Compound & Symmetry & Case & Method & Remark & Result \\
\hline
Ag$_6$Zn$_{12}$Al & R$\bar{3}$, #148 & - & r²SCAN & - & interband imaginary permittivity ε″ at 0.5 eV 101; interband imaginary permittivity ε″ at 0.75 eV 101; interband imaginary permittivity ε″ at 1 eV 71; interband imaginary permittivity ε″ at 1.25 eV 61; interband imaginary permittivity ε″ at 1.5 eV 53; interband imaginary permittivity ε″ at 2 eV 30 \\
Re on InAs(001) & - & - & r2SCAN with HSE06 band edges & this method failed a lab check: a barrier's change between two contacts on one III–V crystal; this method failed a lab check: a barrier's change between two nitrides or other such compounds on Si or Ge & barrier height Φ$_{Bn}$ -0.32 eV; barrier height Φ$_{Bp}$ 0.57 eV \\
KPrS$_2$(10$\bar{1}$1) [R$\bar{3}$m]/Cu$_2$SiSe$_3$(010) [Cc] stack & - & - & r2SCAN+rVV10 with HSE06 band edges & 4f levels left out & band offset VBM(KPrS$_2$) − VBM(Cu$_2$SiSe$_3$) -1.00 eV; band offset CBM(KPrS$_2$) − CBM(Cu$_2$SiSe$_3$) 0.66 eV \\
Lu4Hf3O12 & P-1 & at 300 K & r²SCAN & - & κ$_L$ along a in a single 100 nm grain 3.5 W/(m K); b-axis lattice thermal conductivity of a single 100 nm grain 3.9 W/(m K); c-axis κ$_{ph}$ within one 100 nm crystallite 3.2 W/(m K) \\
SrZrO$_2$S & P4mm, #99 & - & WC & - & CBM effective mass 0.49 m_e \\
Na4PtO4 & C2/m & - & r²SCAN & - & cohesive energy with SOC 3.64 eV atom⁻¹ \\
orthorhombic distrontium silicide & - & point defect Li$_{Sr}$, growth environment most conducive to this defect, lattice site 4c (0.15, 0.25, 0.58) & r2SCAN with HSE06 band edges & - & charge-state 0 formation energy (E$_F$ at the VB maximum) 1.05 eV; charge-state -1 formation energy (E$_F$ at the VB maximum) 1.06 eV \\
PaNi2H6 & P6/mmm & - & r²SCAN & - & DOS(E$_F$) 0.22 per eV per atom \\
Ac$_5$Os$_2$O$_{12}$ & C2/m, #12 & - & r²SCAN & - & V/N 16.5 Å³ per atom \\
TaVN2 & Pmn21 & - & LAK & doubtful: it includes the strain energy of another functional's geometry & formation energy from the elements -0.86 eV atom⁻¹ \\
Na3Ag2AuF6 & C2/m & - & GGA-PBEsol & - & shear sound speed (polycrystalline) 1.395 km s⁻¹; Θ$_D$ (elastic) 190.2 K \\
Cu8As & I4/mmm & - & r2SCAN+rVV10 & - & magnetic moment per atom 0.00 μB/atom \\